Calculated properties

At the r²SCAN with spin–orbit coupling level, electron carriers in BiMgO3 (Pnma, no. 62) (remark: The undoped crystal's own electrons and holes change the coefficient by 10 μV/K or more up to 10²¹ per cm³ at 300 K, up to 10²¹ at 600 K and up to 10²¹ at 900 K, and the second set's often at heavier doping and lower temperature too. Those values, of which some even have their sign reversed, hang on the overlap, and on giving electrons and holes the same relaxation time. r2SCAN can close a real gap. HSE06 gives these bands no gap) shows a Seebeck coefficient S at T = 300 K and doping concentration 1e+18 cm⁻³ of 1 μV K⁻¹, a Seebeck coefficient S at T = 300 K and doping concentration 1e+19 cm⁻³ of 0 μV K⁻¹, a Seebeck coefficient S at T = 300 K and doping concentration 1e+20 cm⁻³ of -6 μV K⁻¹ and a Seebeck coefficient S at T = 300 K and doping concentration 1e+21 cm⁻³ of -41 μV K⁻¹.
According to HSE06 with spin–orbit coupling, electron carriers in Ba2TiSe2S2 (I4/mmm, no. 139) has a Seebeck coefficient S at T = 300 K and doping concentration 1e+18 cm⁻³ of -440 μV K⁻¹, a Seebeck coefficient S at T = 300 K and doping concentration 1e+19 cm⁻³ of -242 μV K⁻¹ and a Seebeck coefficient S at T = 300 K and doping concentration 1e+20 cm⁻³ of -64 μV K⁻¹.